Calculated properties

Crystal	Space group	Theory	Result
B6 Be2 N7	R-3m	DFT (r2SCAN)	cell volume (hexagonal axes) 278.6 Å³; number of formula units Z 3; volume per atom 6.190 Å³
As2 In2 O1 Rb2	C2/m	PBEsol+D3(BJ)	cell volume 356.2 Å³; number of atoms in the cell 14
lithium zinc thiophosphate (LiZnPS4)	I-4	optB86b-vdW	cell volume (14 atoms) 293.7 Å³
Li4TiSnN4	C2/m	MACE-MPA-0 (machine-learned potential)	cell volume 194.7 Å³; number of formula units Z 2